Computed values

According to DFT-r2SCAN, NiRhAl2 (P4/mmm) has a unit cell volume (4 atoms) of 50.04 Å³.

At the r2SCAN+U+rVV10 level, CrO6SmTe (P-31c) shows a unit cell volume of 227.3 Å³ and a number of formula units Z of 2.

At the DFT-r2SCAN level, CaLa2Mg9 (R-3m) shows a unit cell volume (hexagonal axes) of 991.8 Å³ and a number of formula units Z of 3.

According to DFT-r2SCAN, GaNi14Ti (P4/mmm) has a unit cell volume of 174.4 Å³ and a number of atoms in the cell of 16.

According to PET-OMat-S (machine-learned potential), CeNi (Cmcm) has a unit cell volume (8 atoms) of 161.4 Å³ and a volume per atom of 20.17 Å³.

According to optB88-vdW, B2 InPd has a unit cell volume (2 atoms) of 36.59 Å³ and a volume per atom of 18.30 Å³.

According to PBEsol, at 300 K with vibrations, on the crystal relaxed again in that, fcc palladium has a unit cell volume (4 atoms) of 58.80 Å³.

At the DFT-r2SCAN level, In2LaPdPt (P4/nmm) shows a unit cell volume (Z = 2) of 228.5 Å³.

According to PET-MAD-S 1.6+D3(BJ) (machine-learned potential), Al2CS (P3m1) has a unit cell volume (Z = 1) of 60.64 Å³.

At the DFT-r2SCAN level, AgInSn (Ima2) shows a unit cell volume (Z = 4) of 275.4 Å³.

According to DFT-PBEsol, CoFeSb4 (P2/m) has a unit cell volume of 117.0 Å³ and a number of atoms in the cell of 6.

At the DFT-PBEsol level, Cd5ZnSTe5 (Pmm2) shows a unit cell volume (Z = 1) of 373.5 Å³.